Simulation summary

Crystal	Symmetry	Case	Method	Remark	Result
DyNiGa2	Cmcm	-	r²SCAN	-	heat of formation -0.70 eV per atom
Ag2ZnP2S6	C2/c	-	r2SCAN+rVV10	-	average Bader charge of Ag 0.44 e; average Bader charge of Zn 1.02 e; average Bader charge of P 1.24 e; average Bader charge of S -0.73 e
CaNb2O4(011) covered by triclinic HfZrO4(101) [baddeleyite (-101)]	-	-	r2SCAN+rVV10 with HSE06 band edges	-	valence-band offset (film minus the substrate) -3.90 eV; conduction-band offset (film minus the substrate) -0.621 eV
Co(VO)2(PO4)2	P21/c	at 600 K	r2SCAN+U	-	wavenumber below which vibrational modes carry 50% of the heat current 73 cm⁻¹; wavenumber below which vibrational modes carry 90% of the heat current 420 cm⁻¹
InAl3GaPAs4	Cm	-	PET-OMAD-S (machine-learned potential)	-	longitudinal sound speed in the polycrystalline material 5.134 km/s; polycrystalline shear wave velocity 2.840 km/s; Debye temperature ΘD from the average sound velocity 329.9 K
EuNi2As2	I4/mmm	-	r²SCAN	-	mean imaginary part of the interband dielectric function from 800 to 2500 nm 31
NbPd3(112)/Ta6S(100) stack	-	-	r2SCAN+rVV10	-	ideal work of separation 3.85 J m⁻²; shortest interfacial contact distance 2.47 Å; ΔΦ (film relative to the substrate) 1.06 eV
PbP2O7	P21	-	HSE06	-	calculated band-gap energy 3.65 eV
KTl(CN)4	I41/a	-	r²SCAN	-	rigidity modulus 4.0 GPa; E 10.6 GPa; Poisson ratio (ν) 0.33; crystallographic density Dx 2.79 g cm⁻³; incompressibility K 10.4 GPa; elastic anisotropy index Aᵁ 0.82
CuAsO4	C2/m	-	r2SCAN+rVV10	-	root-mean-square displacement of oxygen atoms along a at 298 K 0.093 Å; root mean square displacement (RMSD) of O along the crystallographic b axis at 298 K 0.066 Å; rms displacement of O along c at 298 K 0.076 Å
Ru2CuSn	Pm	-	r²SCAN	-	crystallographic density Dx 10.90 g cm⁻³; energy above the convex hull of competing phases 85 meV per atom; cohesive energy per atom 4.92 eV per atom; total DOS at the Fermi energy 0.46 per eV per atom
CuSO4	P21/m	-	r2SCAN+D4	not the ground state	CBM effective mass 3.81 m0
SrFeAgP	P4/nmm	-	r²SCAN	-	number of electrons in occupied 3d states per Fe atom 6.8; occupied Fe 3d band center relative to the Fermi level -2.92 eV; number of electrons in occupied 4d states per Ag atom 9.9; occupied Ag 4d band center relative to the Fermi level -4.95 eV; number of electrons in occupied 3p states per P atom 4.3; occupied P 3p band center relative to the Fermi level -4.08 eV
Cs2KEuF6	Fm-3m	-	r²SCAN	-	V/N 21.6 Å^3/atom
La3Ru3Zn8	Immm	-	r²SCAN	-	heat of formation -0.27 eV per atom
TaPd12Sn3	P4/mmm	-	r²SCAN	-	density of states at the Fermi level with spin-orbit coupling 0.17 per eV per atom